## La2CoPtC in P4/mmm
PBEsol results
unit cell volume (5 atoms): 97.81 Å³

## Ga₂BiSbS₄ in P2, #3
HSEsol results
unit cell volume: 172.0 Å³
number of atoms in the cell: 8

## Hf₃GeO₈ in P4̄3m, #215
optB88-vdW results
unit cell volume (Z = 1): 128.7 Å³
volume per atom: 10.72 Å³

## La2Be3Si3N8 in P3
PBE results
unit cell volume: 193.4 Å³
number of formula units Z: 1